Computed values

* ordered Hf0.5Zr0.5Se2 [P-4m2, no. 115]: PBE cell volume 144.4 Å³, number of atoms in the cell 6, volume per atom 24.06 Å³
* Ga2Hf [Cmcm, no. 63]: PET-OMAD-S (machine-learned potential) volume of the unit cell 208.9 Å³, number of atoms in the cell 12
* AlBaSc [P4/nmm, no. 129]: SevenNet-l3i5 (machine-learned potential) (remark: doubtful: it relaxed to a cell whose proportions differ from the given one's by over 8%) cell volume V (Z = 2) 200.9 Å³
* SbSiTe4 [P-1]: r2SCAN+rVV10 unit cell volume (Z = 2) 409.0 Å³
* CrCu2S4 [P-42m, no. 111]: r2SCAN+rVV10 unit cell volume (7 atoms) 138.9 Å³
* Mo2N4VZr [P-1, no. 2]: r2SCAN unit cell volume 163.7 Å³, number of formula units Z 2
* Ge3Si11 [Imm2, no. 44]: GFN1-xTB (tight binding) unit-cell volume (Z = 2) 628.6 Å³, volume per atom 22.45 Å³
* AgAlPt2W12 [P2/m, no. 10]: MACE-MPA-0 (machine-learned potential) unit cell volume 251.2 Å³, number of formula units Z 1
* BeF4LiNa [P-3m1, no. 164]: r2SCAN conventional cell volume (Z = 2) 143.8 Å³
* BaCuGdTe3 [Cmcm, no. 63]: PBE+U unit cell volume 772.3 Å³, number of atoms in the cell 24
* KLiCrO4 [I-4]: PET-MAD-S 1.6 (machine-learned potential) conventional cell volume 241.2 Å³, number of formula units Z 2, volume per atom 17.23 Å³
* BeCaN3Nb [P21/m, no. 11]: r2SCAN cell volume V 138.0 Å³, number of formula units Z 2
* MoCr2Si6 [C222]: PBE unit cell volume (18 atoms) 225.0 Å³, volume per atom 12.50 Å³
* H4VZr [R-3m, no. 166]: PBE volume of the unit cell (hexagonal axes) 141.0 Å³, number of atoms in the cell 18, volume per atom 7.832 Å³
* Al2AsMgSbSe4 [P3m1, no. 156]: vdW-DF3-opt2 cell volume V (Z = 1) 225.4 Å³
* Ba3SrAl2Nb2O12 [I4mm]: r2SCAN unit cell volume 506.7 Å³, number of formula units Z 2
* Ni3Au2AgGe2 [Amm2]: r2SCAN cell volume (16 atoms) 237.6 Å³, volume per atom 14.85 Å³
* alpha-CW: WC volume of the conventional unit cell 20.68 Å³, number of atoms in the cell 2
* FH7Lu8O8 [R3m, no. 160]: r2SCAN+rVV10 unit cell volume (hexagonal axes, 72 atoms) 840.2 Å³, volume per atom 11.67 Å³
* Zr3Ti3Te4 [Amm2]: HSE06+D3(BJ) volume of the unit cell 430.4 Å³, number of formula units Z 2, volume per atom 21.52 Å³
* CoCs2F6Rb [Fm-3m, no. 225]: r2SCAN+U unit-cell volume (Z = 4) 774.0 Å³
* As4BeSn2Zn [I-42m, no. 121]: MACE-MPA-0 (machine-learned potential) volume of the unit cell (Z = 2) 390.6 Å³, volume per atom 24.41 Å³
* Al3Cu3Ni [R3m, no. 160]: EAM (force field) (remark: doubtful: it relaxed to a cell whose proportions differ from the given one's by over 8%) unit-cell volume (hexagonal axes, 21 atoms) 292.2 Å³
* Al4Ti3O12 [R-3]: MACE-MPA-0 (machine-learned potential) cell volume V (hexagonal axes) 549.5 Å³, number of formula units Z 3